DFT results

HgCd3S4 (Pmn21) / r2SCAN+rVV10 / theoretical nonpolar reference bandgap 0.79 eV